DFT results

crystal, space group, functional, bare plasma frequency ωpl [eV], Fermi-surface rms average of vF [×10⁵ m/s], electrical resistivity times electron MFP [×10⁻¹⁶ Ω m²], lowest plasma frequency ωp [eV], maximum plasma frequency [eV], resistivity–mean free path product along the best axis [×10⁻¹⁶ Ω m²]
NiCu3, Imm2, DFT-r2SCAN, 6.19, 5.81, 7.64, 6.00, 6.38, 6.39
Ti5Sb3S, P63/mcm, DFT-r2SCAN, 2.45, 2.61, 22.5, 2.12, 3.01, 15.5
Zr3Ir2PdZn2Al, Amm2, DFT-r2SCAN, 3.52, 3.36, 15.5, 2.93, 4.47, 11.2
Ru2InP, Pmmn, DFT-r2SCAN, 3.68, 4.25, 17.0, 2.85, 4.38, 12.2
Mn5Ge, Cmmm, DFT-r2SCAN, 3.65, 3.25, 13.8, 3.20, 3.95, 11.9
PaRuGa2, P21/m, DFT-r2SCAN, 2.97, 3.06, 18.1, 2.14, 3.64, 13.1
Ba3In3Ga8, Immm, DFT-r2SCAN, 3.78, 6.20, 23.1, 2.90, 4.49, 18.4
MgNi2Si, Pnma, DFT-r2SCAN, 3.58, 4.24, 17.1, 2.82, 4.05, 13.8
PtCu5, Cm, DFT-r2SCAN, 6.59, 7.92, 9.25, 6.26, 6.88, 8.74
Pt3Au2Ga8, Cmmm, DFT-r2SCAN, 5.25, 7.84, 15.1, 4.76, 5.58, 13.4
Hf2RuAl3, R-3m, DFT-r2SCAN, 4.01, 3.79, 12.3, 3.81, 4.37, 10.4
Sr2YCu3O7, Pmmm, DFT-r2SCAN, 2.40, 3.85, 34.6, 0.67, 3.49, 17.5